First-principles data

At the r²SCAN level, orthorhombic tellurium(IV) oxide (TeO$_2$) in No. 43 shows a unit cell volume (24 atoms) of 383.3 Å³ and a volume per atom of 15.97 Å³. According to PBE, cubic ordered Li$_2$Se$_{0.75}$S$_{0.25}$ in No. 221 has a cell volume V of 208.5 Å³ and a number of atoms in the cell of 12. According to PBEsol, trigonal MgNdNi$_2$P$_2$ in No. 164 has a conventional cell volume (Z = 1) of 90.22 Å³. According to HSE12s, rhombohedral Ir$_3$Ru$_3$V$_2$ in No. 166 has a unit cell volume (hexagonal axes, 24 atoms) of 318.4 Å³.